Calculations on CuZn2GaTe4 (P-42m) with hybrid DFT (HSE06) yield a magnetic moment of 0.00 μB/formula unit.

Calculations on copper niobium sulfide (I4̄2m) with r²SCAN+rVV10 yield a magnetic moment of 0.00 μB/formula unit.

With DFT (r2SCAN), we obtain for SrCdOS (P6₃mc) a magnetic moment of 0.00 μB/formula unit.

Calculations on Ba₃BiO₆ (barium bismuth oxide) (P2₁/c) with r²SCAN+rVV10 yield a magnetic moment of 1.0 μB/formula unit.

Calculations on NbBO₄ (I4₁/amd) with hybrid DFT (HSE06) yield a magnetic moment of 0.00 μB/formula unit.

Calculations on CaNi2Pt3 (P6/mmm) with DFT (r2SCAN) yield a magnetic moment of 0.00 μB/formula unit.

With DFT (r2SCAN), we obtain for tetrachlorogermane (I4̄3m) a magnetic moment of 0.00 μB/formula unit.

Calculations on BaCa₅O₆ (barium calcium oxide) (C2/m) with DFT (r2SCAN) yield a magnetic moment of 0.00 μB/formula unit.

Calculations on SrNi2F8 (I422) with PBE+U (remark: another spin order may be lower) yield a magnetic moment of 2.00 μB/formula unit.

Calculations on intermetallic Fe₅Pt₄Ni (P4/mmm) with BEEF-vdW (remark: another spin order may be lower) yield a magnetic moment of 16.17 μB/formula unit.

Calculations on CsCeFeSe₃ (cesium cerium iron selenide) (Cmcm) with r²SCAN+rVV10 yield a magnetic moment of 3.0 μB/formula unit.

Calculations on Al₂SbAs (I4̄2d) with DFT (r2SCAN) yield a magnetic moment of 0.00 μB/formula unit.